PBE+D3(BJ) run on NaCl-type cadmium monosulfide finished: unit cell volume (Z = 4) = 160.0 Å³, volume per atom = 20.00 Å³
LDA run on tetragonal Sc2SiSe [P4/mmm, No. 123] finished: unit cell volume = 76.12 Å³, number of formula units Z = 1
r2SCAN run on rhombohedral Al2SbBi [R-3m, No. 166] finished: cell volume V (hexagonal axes) = 297.1 Å³, number of formula units Z = 3
r²SCAN+rVV10 run on La4RuAg [F-43m] finished: cell volume V (Z = 16) = 2733 Å³